r²SCAN gives Ti<sub>4</sub>WGa<sub>3</sub> (space group I4/mmm) an E<sub>hull</sub> of 44 meV/atom, a crystal binding energy relative to isolated atoms of 4.81 eV atom⁻¹, a Fermi-level density of states of 0.59 per eV per atom, an unrenormalised electronic heat capacity coefficient of 11.12 mJ/(mol K²), a ρ<sub>calc</sub> of 7.79 g/cm3 and a formation energy with SOC of -0.403 eV atom⁻¹.
r²SCAN gives Sr<sub>2</sub>Ir<sub>3</sub>PtAs<sub>4</sub> (space group P-4m2) an E<sub>hull</sub> of 110 meV/atom, a crystal binding energy relative to isolated atoms of 4.90 eV atom⁻¹, a Fermi-level density of states of 0.44 per eV per atom, an unrenormalised electronic heat capacity coefficient of 10.4 mJ/(mol K²), a ρ<sub>calc</sub> of 10.83 g/cm3 and a formation energy with SOC of -0.675 eV atom⁻¹.
PBEsol+DMFT predicts that ZrNi<sub>4</sub>Sb (space group F-43m) (+1.2% isotropic strain within the (001) plane) has an electronic specific heat coefficient of 43.500 mJ/(mol K²).
r²SCAN predicts that ordered SrPd<sub>2</sub>In<sub>0.5</sub>Ga<sub>1.5</sub> (space group P-4m2) has an E<sub>hull</sub> of 38 meV/atom, a crystal binding energy relative to isolated atoms of 3.83 eV atom⁻¹, a Fermi-level density of states of 0.50 per eV per atom, an unrenormalised electronic heat capacity coefficient of 5.85 mJ/(mol K²) and a ρ<sub>calc</sub> of 7.40 g/cm3.
a learned potential, harmonic, at constant volume, without any electrons' part, on a structure that the potential relaxed and DFT didn't predicts that B4C (space group Cm) has a constant-volume heat capacity C<sub>V</sub> at 298 K (MLIP, harmonic approximation) of 50.5 J/(mol K). Experiment gives B4C (R-3m) a heat capacity of 52.5 J/(mol K) (ceramic, hot pressed).
PET-OMAD-S (machine-learned potential) gives magnesium zirconium trioxide (MgZrO3) (space group R3c) a minimum optical phonon frequency ω<sub>min</sub> at the Γ point (imaginary modes negative) of 189.8 cm^-1, a directionally averaged linear coefficient of thermal expansion (CTE) at 300 K of 8.042 ×10⁻⁶ K⁻¹, a mean Gruneisen parameter ⟨γ⟩ (300 K) of 1.312, a C<sub>p</sub> at 300 K of 97.00 J/(mol K) and an entropy at 298.15 K of 85.10 J/(mol K).
r²SCAN gives SrMn2Si2 (space group I4/mmm) an E<sub>hull</sub> of 0.0 meV/atom, a crystal binding energy relative to isolated atoms of 3.98 eV atom⁻¹, a Fermi-level density of states of 0.23 per eV per atom, an unrenormalised electronic heat capacity coefficient of 2.75 mJ/(mol K²) and a ρ<sub>calc</sub> of 4.43 g/cm3.
r2SCAN, quasi-harmonic to first order, at constant pressure, with the electrons' part, if any predicts that Na<sub>5</sub>Tb<sub>4</sub>Si<sub>4</sub>O<sub>16</sub>F (space group I-4) has a r2SCAN-calculated heat capacity Cp at 300 K of 564 J/(mol K).
PBEsol+DMFT predicts that Ta4CrFe3 (space group I4/mmm) (I4/mmm order with 42% unlike pairs) has an electronic specific heat coefficient of 41.920 mJ/(mol K²).
harmonic phonons (r2SCAN+U, with PBEsol+U's Born charges) gives CaV2O4 (space group C2221) a ratio of upper to lower edge of the lowest phonon band gap (r2SCAN+U, 1 if no gap) of 1, an E<sub>ZPE</sub> (r²SCAN+U) of 68.3 meV/atom, a lattice vibrational entropy at 298 K from r²SCAN+U harmonic phonons of 113.4 J/(mol K) and a C<sub>V</sub> at 298 K (harmonic, r²SCAN+U) of 133.0 J/(mol K).
r²SCAN predicts that MnGa (space group I4<sub>1</sub>/amd) has an E<sub>hull</sub> of 27 meV/atom, a crystal binding energy relative to isolated atoms of 3.24 eV atom⁻¹, a Fermi-level density of states of 0.30 per eV per atom, an unrenormalised electronic heat capacity coefficient of 1.40 mJ/(mol K²) and a ρ<sub>calc</sub> of 7.35 g/cm3.
r²SCAN gives Y<sub>6</sub>MgRh<sub>2</sub> (space group Immm) an E<sub>hull</sub> of 19 meV/atom, a crystal binding energy relative to isolated atoms of 4.62 eV atom⁻¹, a Fermi-level density of states of 0.97 per eV per atom, an unrenormalised electronic heat capacity coefficient of 20.52 mJ/(mol K²) and a ρ<sub>calc</sub> of 5.31 g/cm3.
r²SCAN predicts that cadmium phosphite (CdHPO3) (space group R-3) has a heat capacity at 50 K and constant volume of 21.6 J/(mol K), a heat capacity at 100 K and constant volume of 47.4 J/(mol K), a heat capacity at 200 K and constant volume of 75.6 J/(mol K), a heat capacity at 298 K and constant volume of 92.4 J/(mol K), a heat capacity at 600 K and constant volume of 121.8 J/(mol K) and a heat capacity at 1000 K and constant volume of 136.2 J/(mol K).
r2SCAN+rVV10 predicts that BiInTe<sub>2</sub> (space group R3m) has a S<sub>vib</sub> at 50 K of 51.6 J/(mol K), a S<sub>vib</sub> at 100 K of 108.4 J/(mol K), a S<sub>vib</sub> at 200 K of 174.0 J/(mol K), a S<sub>vib</sub> at 298 K of 213.2 J/(mol K), a S<sub>vib</sub> at 600 K of 282.8 J/(mol K) and a S<sub>vib</sub> at 1000 K of 333.6 J/(mol K).
r2SCAN+rVV10 predicts that BaCuTe<sub>2</sub> (space group P4/nmm) has an E<sub>hull</sub> of 12 meV/atom, a crystal binding energy relative to isolated atoms of 3.92 eV atom⁻¹, a Fermi-level density of states of 0.18 per eV per atom, an unrenormalised electronic heat capacity coefficient of 1.72 mJ/(mol K²), a ρ<sub>calc</sub> of 6.24 g/cm3 and a formation energy with SOC of -1.081 eV atom⁻¹.
r²SCAN gives TiIrGe (space group P-62c) an E<sub>hull</sub> of 0.0 meV/atom, a crystal binding energy relative to isolated atoms of 6.01 eV atom⁻¹, a Fermi-level density of states of 0.42 per eV per atom, an unrenormalised electronic heat capacity coefficient of 2.97 mJ/(mol K²), a ρ<sub>calc</sub> of 11.2 g/cm3 and a formation energy with SOC of -0.779 eV atom⁻¹.